Formula	Space group	Functional	Result
K2LiYBi2	Pmc21	r2SCAN+rVV10	cell volume (Z = 2) 406.7 Å³
Sc4Ta4Sn3Ge	I4mm	r²SCAN	unit cell volume 500.3 Å³; number of atoms in the cell 24
InAl₂As₃	Imm2, orthorhombic	r²SCAN	unit-cell volume (Z = 2) 294.5 Å³
Pd4Hg3	Immm	SevenNet-l3i5 (machine-learned potential)	cell volume V (14 atoms) 248.6 Å³